Computed values

We ran DFT-PBEsol on CaMgNb2B8 (calcium magnesium niobium boride) [Immm] and found that its lowest optical phonon frequency at Γ (imaginary shown as negative) is 188.2 cm⁻¹. When Os3As2 [P-3m1] (+4.5% shear strain between [0001] and [11-20]) is calculated with PET-OMat-S (machine-learned potential), the lowest optical phonon frequency at Γ (imaginary shown as negative) is 72.07 cm⁻¹. When fluorite-type CoSi2 [Fm-3m] (+4.5% shear strain between [110] and [001]) is calculated with PET-OMat-S (machine-learned potential), the lowest optical phonon frequency at Γ (imaginary shown as negative) is 306.8 cm⁻¹. We ran HISS on BeGeHgS4 [I-4] and found that its lowest optical phonon frequency at Γ (imaginary shown as negative) is 63.51 cm⁻¹. When VCo3Se4 (vanadium cobalt selenide) [P-43m] is calculated with DFT (LDA), the lowest optical phonon frequency at Γ (imaginary shown as negative) is 91.32 cm⁻¹. We ran DFT-PBEsol on the Ta-Rh-Al compound TaRh2Al3 [P4mm] and found that its lowest optical phonon frequency at Γ (imaginary shown as negative) is 107.9 cm⁻¹, its phonon-limited basal-plane resistivity at 300 K is 56.10 μΩ·cm, its phonon-limited resistivity along the c axis at 300 K is 56.30 μΩ·cm, its electron-phonon coupling constant λ is 0.508 and its conduction-electron mean free path at 300 K is 6.646 nm. We ran MACE-MPA-0 (machine-learned potential) on Hf2Ti2O (hafnium titanium oxide) [P4/mmm] (cell parameters taken from Hf2Zr2O) and found that its lowest optical phonon frequency at Γ (imaginary shown as negative) is -55.52 cm⁻¹. We ran DFT-r2SCAN on V8Rh [I4/mmm] (+1.2% uniaxial strain along [001]) and found that its lowest optical phonon frequency at Γ (imaginary shown as negative) is 144.2 cm⁻¹. We ran DFT-PBEsol on Cd5PbSSe5 [R3] and found that its lowest optical phonon frequency at Γ (imaginary shown as negative) is 24.55 cm⁻¹. We ran DFT-PBEsol on ordered Sn0.25Si0.25Ge0.5 [P3m1] (uniaxial strain ε = +3% along [1-100]) (remark: doubtful: differences from other cells or methods may come from unequal k-meshes, smearings or other settings) and found that its lowest optical phonon frequency at Γ (imaginary shown as negative) is 32.44 cm⁻¹. When In3Al2GaSb6 [P31m] (-0.75% biaxial strain in the (0001) plane) is calculated with DFT-PBEsol, the lowest optical phonon frequency at Γ (imaginary shown as negative) is 31.82 cm⁻¹. We ran DFT-PBEsol on WTi3N4 [Pmm2] and found that its lowest optical phonon frequency at Γ (imaginary shown as negative) is 202.6 cm⁻¹. When Zr8Fe3Ge (zirconium iron germanide) [P422] is calculated with PET-OMat-S (machine-learned potential) (remark: doubtful: it relaxed to a cell whose proportions differ from the given one's by over 8%), the lowest optical phonon frequency at Γ (imaginary shown as negative) is 73.32 cm⁻¹. We ran CHGNet 0.3.0+D3(BJ) (machine-learned potential) on F3MoO3Rb3 [R3] and found that its lowest optical phonon frequency at Γ (imaginary shown as negative) is 38.61 cm⁻¹. When GaAl6P7 [R3m] is calculated with GFN1-xTB (tight binding), the lowest optical phonon frequency at Γ (imaginary shown as negative) is 47.15 cm⁻¹. When ordered Ge0.5Sn0.5S2 [I-4] is calculated with PET-MAD-S 1.6 (machine-learned potential), the lowest optical phonon frequency at Γ (imaginary shown as negative) is 88.70 cm⁻¹. We ran DFT-PBEsol on LiScCuAl [F-43m] (on the lattice of LiScAuAl) and found that its lowest optical phonon frequency at Γ (imaginary shown as negative) is 164.2 cm⁻¹. When BeMg3STe3 [R3m] is calculated with DFT-r2SCAN, the lowest optical phonon frequency at Γ (imaginary shown as negative) is 65.29 cm⁻¹. When the Fe-Ni-Ga compound Fe5NiGa2 [I4/mmm] ((100) biaxial strain, ε_∥ = -3%, ε_⊥ = 0) is calculated with DFT-PBEsol, the lowest optical phonon frequency at Γ (imaginary shown as negative) is 123.8 cm⁻¹. We ran rev-vdW-DF2 on ZrS3 [P21/m] (+2.25% uniaxial strain along [100]) and found that its lowest optical phonon frequency at Γ (imaginary shown as negative) is 77.71 cm⁻¹. We ran DFT-HSE06 on ordered Cs0.25Rb0.25K0.5Cl [P2/m] and found that its lowest optical phonon frequency at Γ (imaginary shown as negative) is 42.53 cm⁻¹. We ran DFT-HSE06 on LiScNiSi (lithium scandium nickel silicide) [F-43m] (biaxially strained by +1.2% in the (001) plane) and found that its lowest optical phonon frequency at Γ (imaginary shown as negative) is 204.0 cm⁻¹. When lead titanate [P2_1/m] (biaxially strained by -1.5% in the (100) plane) is calculated with DFT-r2SCAN, the lowest optical phonon frequency at Γ (imaginary shown as negative) is 48.34 cm⁻¹, the mean clamped-ion dielectric constant is 5.109 and the polarization-averaged long-wavelength refractive index is 2.260. Measurements on unstrained PbTiO3 (P4mm) find an electronic permittivity of 7 (300 K) and a refractive index of 2.668 (ceramic, at 633 nm). We ran PET-OMAD-S (machine-learned potential) on ordered AlAs0.25Sb0.75 [I-42m] and found that its lowest optical phonon frequency at Γ (imaginary shown as negative) is 70.44 cm⁻¹. We ran DFT-PBEsol on C2O6SrZn [R-3] ((10-10) biaxial strain, ε_∥ = +1.5%, ε_⊥ = 0) and found that its lowest optical phonon frequency at Γ (imaginary shown as negative) is 90.35 cm⁻¹, its mean clamped-ion dielectric constant is 3.027 and its polarization-averaged long-wavelength refractive index is 1.740. We ran PET-OMat-S (machine-learned potential) on Mo2GaC MAX phase [P63/mmc] (-2% uniaxial strain along [1-100]) and found that its lowest optical phonon frequency at Γ (imaginary shown as negative) is 73.51 cm⁻¹. When the Hf-Al-Pb compound Hf4AlPb [I422] is calculated with DFT-PBEsol, the lowest optical phonon frequency at Γ (imaginary shown as negative) is 47.16 cm⁻¹. We ran DFT-PBEsol on γ-CdH2O2 ((001) biaxial strain, ε_∥ = +3%, ε_⊥ = 0) and found that its lowest optical phonon frequency at Γ (imaginary shown as negative) is 70.54 cm⁻¹, its mean clamped-ion dielectric constant is 3.599 and its polarization-averaged long-wavelength refractive index is 1.897. In the lab, unstrained CdH2O2 (P-3m1) shows a refractive index of 1.802 (at 589 nm, in the basal plane). When the Fe-Ni-Al compound FeNi3Al4 [P4/mmm] ((100) biaxial strain, ε_∥ = +2.4%, ε_⊥ = 0) is calculated with DFT-HSE06, the lowest optical phonon frequency at Γ (imaginary shown as negative) is 115.8 cm⁻¹. We ran DFT-r2SCAN on InAl2P3 (indium aluminum phosphide) [P3m1] (P = 3 GPa) and found that its lowest optical phonon frequency at Γ (imaginary shown as negative) is 65.95 cm⁻¹, its mean phonon thermal conductivity κ_ph at a temperature of 300 K is 37.53 W/(m K), its 300 K lattice thermal conductivity (LTC) transverse to the c axis is 45.34 W/(m K), its lattice thermal conductivity parallel to c (300 K) is 21.90 W/(m K) and its mean phonon thermal conductivity κ_ph at 300 K, excluding phonon-isotope scattering is 37.62 W/(m K). We ran DFT-PBEsol on Co2ZrGe2 [I4/mmm] (-1.6% biaxial strain in the (110) plane) and found that its lowest optical phonon frequency at Γ (imaginary shown as negative) is 148.0 cm⁻¹. When Ga2Ge2O7 [C2/m] is calculated with DFT-r2SCAN, the lowest optical phonon frequency at Γ (imaginary shown as negative) is -69.22 cm⁻¹, the mean clamped-ion dielectric constant is 3.570 and the polarization-averaged long-wavelength refractive index is 1.889.